DFT results

## Sc2Au [Pnma], (012) surface
r2SCAN meta-GGA results
surface energy per unit area: 1.6 J/m^2

## Cu<sub>2</sub>CaSiS<sub>4</sub> [I-42m, tetragonal]
r2SCAN meta-GGA results
average volume per atom: 20 A^3/atom